Calculations on GaCo₂BiS₆ (#11) with DFT (r2SCAN) yield a calculated smallest direct band-gap energy Eg,dir of 1.03 eV and a calculated SOC-corrected band gap of 0.45 eV.

Calculations on Ga₂Ag (#140) with DFT (r2SCAN) yield a CIE L* of 92, an a* value of -1, a CIELAB b* (+ yellow, − blue) of 0.00 and a CIELAB chroma C* of 1.